Computed values

| compound | space group | functional | remark | result |
|---|---|---|---|---|
| monoclinic TiAs2O7 | No. 14 | DFT (r2SCAN) | - | elastic constant C44 43.8 GPa; elastic constant C55 33.0 GPa; elastic constant C66 48.2 GPa; elastic constant C15 -0.3 GPa; elastic constant C25 -8.0 GPa; elastic constant C35 8.3 GPa |
| rhombohedral La3Rh2 | No. 167 | DFT (r2SCAN) | metallic, and in good metals electrons carry most of the heat | B/G 2.99; longitudinal acoustic velocity 3.21 km s⁻¹; shear wave velocity 1.54 km s⁻¹; mean acoustic wave velocity 1.73 km s⁻¹; θD 167 K; κ_min 0.37 W m-1 K-1 |